r²SCAN+U gives AmCr<sub>2</sub>La<sub>3</sub>O<sub>12</sub>V<sub>2</sub> (P2, no. 3) an occupation n_6d per Am atom of 1.0, a VBM-referenced center of mass of the occupied Am 6d partial DOS of -4.90 eV, an occupation n_5f per Am atom of 6.3, a VBM-referenced center of mass of the occupied Am 5f partial DOS of -1.02 eV, an occupation n_3d per V atom of 3.1 and a VBM-referenced center of mass of the occupied V 3d partial DOS of -2.69 eV. DFT-r2SCAN predicts that UAl2Si (P4/mmm) has an occupation n_3p per Si atom of 2.4 and a mean energy of the filled silicon 3p states measured from the Fermi level of -3.20 eV. DFT-r2SCAN predicts that Bi<sub>2</sub>F<sub>4</sub>O (C2/c, no. 15) has an occupation n_6s per Bi atom of 1.8, a VBM-referenced center of mass of the occupied Bi 6s partial DOS of -7.37 eV, an occupation n_6p per Bi atom of 1.1, a VBM-referenced center of mass of the occupied Bi 6p partial DOS of -3.54 eV, an occupation n_2p per O atom of 5.0 and a VBM-referenced center of mass of the occupied O 2p partial DOS of -1.80 eV. DFT-r2SCAN gives Ti2Nb6Rh (C2/m) an occupation n_3d per Ti atom of 2.8, a mean energy of the filled titanium 3d states measured from the Fermi level of -1.43 eV, an occupation n_4d per Nb atom of 4.3, a mean energy of the filled niobium 4d states measured from the Fermi level of -1.79 eV, an occupation n_4d per Rh atom of 8.2 and a mean energy of the filled rhodium 4d states measured from the Fermi level of -3.22 eV. DFT-r2SCAN gives ordered Sn<sub>0.5</sub>Ge<sub>0.5</sub> (P6<sub>3</sub>mc, no. 186) an occupation n_5s per Sn atom of 1.3, a mean energy of the filled tin 5s states measured from the Fermi level of -8.12 eV, an occupation n_5p per Sn atom of 2.4, a mean energy of the filled tin 5p states measured from the Fermi level of -3.66 eV, an occupation n_4s per Ge atom of 1.4 and a mean energy of the filled germanium 4s states measured from the Fermi level of -9.16 eV. DFT-r2SCAN gives Co<sub>5</sub>Ir<sub>6</sub>Ni (Immm, no. 71) an occupation n_3d per Co atom of 7.6, a mean energy of the filled cobalt 3d states measured from the Fermi level of -2.97 eV, an occupation n_3d per Ni atom of 8.7, a mean energy of the filled nickel 3d states measured from the Fermi level of -2.37 eV, an occupation n_5d per Ir atom of 8.0 and a mean energy of the filled iridium 5d states measured from the Fermi level of -3.56 eV. DFT-r2SCAN predicts that F<sub>6</sub>Fr<sub>2</sub>ScTl (Fm-3m, no. 225) has an occupation n_2p per F atom of 5.7 and a VBM-referenced center of mass of the occupied F 2p partial DOS of -2.41 eV. r²SCAN+U+rVV10 gives Br<sub>8</sub>Hg<sub>2</sub>RbTi (P-1, no. 2) an occupation n_4p per Br atom of 5.5 and a VBM-referenced center of mass of the occupied Br 4p partial DOS of -2.24 eV. DFT-r2SCAN predicts that AlPd<sub>4</sub>Sb (Pnma, no. 62) has an occupation n_4d per Pd atom of 9.4, a mean energy of the filled palladium 4d states measured from the Fermi level of -3.30 eV, an occupation n_3p per Al atom of 2.1, a mean energy of the filled aluminum 3p states measured from the Fermi level of -3.81 eV, an occupation n_5s per Sb atom of 1.6 and a mean energy of the filled antimony 5s states measured from the Fermi level of -10.21 eV. r²SCAN+rVV10 predicts that C<sub>14</sub>H<sub>12</sub>N<sub>2</sub>O<sub>2</sub> (Pc, no. 7) has an occupation n_2p per N atom of 3.5 and a VBM-referenced center of mass of the occupied N 2p partial DOS of -3.81 eV. DFT-r2SCAN predicts that InSc<sub>4</sub>Zn<sub>3</sub> (R-3m, no. 166) has an occupation n_3d per Sc atom of 2.1, a mean energy of the filled scandium 3d states measured from the Fermi level of -1.59 eV, an occupation n_3d per Zn atom of 9.9, a mean energy of the filled zinc 3d states measured from the Fermi level of -7.28 eV, an occupation n_5s per In atom of 1.3 and a mean energy of the filled indium 5s states measured from the Fermi level of -6.12 eV. DFT-r2SCAN predicts that PdRh<sub>3</sub>Y<sub>4</sub> (P4/mmm, no. 123) has an occupation n_4d per Y atom of 2.0, a mean energy of the filled yttrium 4d states measured from the Fermi level of -2.56 eV, an occupation n_4d per Rh atom of 8.4, a mean energy of the filled rhodium 4d states measured from the Fermi level of -2.46 eV, an occupation n_4d per Pd atom of 9.3 and a mean energy of the filled palladium 4d states measured from the Fermi level of -3.60 eV.